Computed values

formula, symmetry, system, functional, remark, result, experimental value
trigonal BiTeBr, "P3m1, trigonal", -, r²SCAN+rVV10, -, calculated smallest direct gap including spin–orbit coupling (SOC) 0.51 eV, "smallest direct gap 0.5 eV (295 K, absorption edge)"
orthorhombic La2MgIn3, "Fmmm, orthorhombic", -, DFT-r2SCAN, -, D(EF) 0.61 per eV per atom, -
ullmannite NiSbS, -, "neutral S vacancy, S-rich", DFT-r2SCAN, -, formation enthalpy 1.86 eV, -
YZr4Ir5, P4/mmm, -, DFT-r2SCAN, -, energy width ΔE of the hyperbolic window 0.00 eV; mean imaginary part of the interband dielectric function from 800 to 2500 nm 42, -
orthorhombic EuHfS3, "Pnma, orthorhombic", at 300 K, DFT-r2SCAN, -, phonon frequency below which 50% of the heat is carried 45 cm⁻¹; phonon frequency below which 90% of the heat is carried 121 cm⁻¹, -
rhombohedral Cd4SSe2Te, "R3m, rhombohedral", +2% biaxial strain in the (10-10) plane, DFT-HSE06, -, calculated Eg^dir 0.608 eV; E_strain 5.326 meV atom⁻¹; ⟨σ∥⟩ (tension positive) 1.438 GPa, -
(20-1) monoclinic Zr2ZnAs surface, "P2_1/m, monoclinic", -, DFT-r2SCAN, -, surface energy σ 1.64 J/m2, -
PtAl(110) [P2_13]/InAs(110) [F-43m] interface, -, -, r²SCAN+rVV10, this method failed a lab check: work of separation, work of separation W_sep 1.57 J/m2, -